Calculated properties

| Formula | Space group | Theory | Remark | Result |
|---|---|---|---|---|
| TaMoS4 | P-6m2 | rev-vdW-DF2 | - | cell volume V 111.2 Å³; number of formula units Z 1 |
| Hf2RuRh | Fm-3m | MACE-MPA-0 (machine-learned potential) | - | cell volume V (Z = 4) 276.8 Å³; volume per atom 17.30 Å³ |
| As1 Hg1 K1 | P6_3/mmc | HSEsol | - | unit-cell volume 175.6 Å³; number of atoms in the cell 6; volume per atom 29.27 Å³ |
| Au1 K4 Rb1 Sb2 | R-3m | PBEsol+D4+SOC | - | conventional cell volume (hexagonal axes, Z = 3) 850.1 Å³ |
| half-Heusler CePdBi | - | r²SCAN+rVV10 | - | unit cell volume 318.1 Å³; number of atoms in the cell 12 |
| AlB2-type TiB2 | P6/mmm | PET-OMAD-S (machine-learned potential) | - | cell volume 25.12 Å³; number of formula units Z 1 |
| In1 Sc1 Se3 | Cmc2_1 | HSE06+D3 | - | unit cell volume (Z = 4) 505.8 Å³ |
| ScTiP2 | R-3m | DFT-LDA | - | unit-cell volume (hexagonal axes) 191.5 Å³; number of formula units Z 3 |
| Ag1 Li1 P2 | C2/m | r²SCAN-L | - | cell volume V 151.9 Å³; number of atoms in the cell 8 |
| O6 V2 Zn1 | Cmce | r2SCAN meta-GGA | - | conventional cell volume (Z = 12) 1257 Å³ |
| C3 Ga1 Nb4 | P6_3/mmc | r2SCAN meta-GGA | - | unit-cell volume (16 atoms) 206.1 Å³ |
| HfTiGeSi3 | C2 | MACE-MPA-0 (machine-learned potential) | - | volume of the conventional unit cell 186.4 Å³; number of atoms in the cell 12 |
| InGaPAs | Pmm2 | DFT (PBEsol) | - | volume of the conventional unit cell 96.53 Å³; number of atoms in the cell 4 |
| Nb1 Ru2 Ti1 | P4/mmm | MACE-MPA-0 (machine-learned potential) | - | unit cell volume (Z = 1) 61.07 Å³ |
| Mg2 O3 Zn1 | P4/nmm | vdW-DF2 | - | unit-cell volume (12 atoms) 121.8 Å³; volume per atom 10.15 Å³ |
| O5 Sc1 Sr4 | R-3m | r2SCAN meta-GGA | - | volume of the conventional unit cell (hexagonal axes, 120 atoms) 1997 Å³ |
| O8 Si2 Ta1 Y1 | I-4m2 | SevenNet-0 (machine-learned potential) | - | unit cell volume (Z = 2) 272.3 Å³ |
| YInO3 | P63/mmc | MACE-MPA-0 (machine-learned potential) | - | cell volume V 146.3 Å³; number of formula units Z 2; volume per atom 14.63 Å³ |
| Co1 Ir1 | I4_1/amd | DFT (PBEsol) | - | cell volume (Z = 4) 97.06 Å³ |
| Hf1 N2 Zr1 | P4/mmm | DFT (PBEsol) | - | cell volume V 46.34 Å³; number of formula units Z 1 |
| BaGe2O4 | P21/c | r2SCAN meta-GGA | - | volume of the conventional unit cell (Z = 2) 237.0 Å³; volume per atom 16.93 Å³ |
| elpasolite Rb2NaBiF6 | - | r2SCAN meta-GGA | - | cell volume (40 atoms) 725.2 Å³ |
| PdCu4Ag | F-43m | SevenNet-l3i5 (machine-learned potential) | - | unit cell volume 324.9 Å³; number of formula units Z 4 |
| Ca1 N1 Pd1 | P4_2/mmc | HSE06 hybrid DFT | - | unit cell volume 99.91 Å³; number of atoms in the cell 6; volume per atom 16.65 Å³ |
| Co1 Fe1 Mn1 | P3m1 | DFT (PBEsol) | doubtful | unit cell volume (Z = 1) 30.16 Å³ |
| Hf1 O8 Ti3 | P2/m | DFT (PBE) | - | volume of the unit cell 134.3 Å³; number of formula units Z 1 |
| C1 Ge3 Si2 Sn2 | Amm2 | r2SCAN meta-GGA | - | conventional cell volume (16 atoms) 344.5 Å³ |
| Ba2ZrTiO6 | Fm-3m | DFT-LDA | - | volume of the conventional unit cell 532.2 Å³; number of formula units Z 4 |
| Al3 Fe1 Ta1 Zr1 | R3m | PET-OMat-S (machine-learned potential) | - | unit cell volume (hexagonal axes) 286.0 Å³; number of atoms in the cell 18; volume per atom 15.89 Å³ |
| Zr3TiO8 | P-43m | HSE06 hybrid DFT | - | unit-cell volume 129.8 Å³; number of formula units Z 1; volume per atom 10.82 Å³ |
| Pb1 S1 Se3 Zn3 | Pmm2 | r2SCAN meta-GGA | - | volume of the unit cell (Z = 1) 201.6 Å³ |
| Ag1 Cu2 Sn1 | P3m1 | vdW-DF-cx | - | cell volume V (4 atoms) 66.64 Å³ |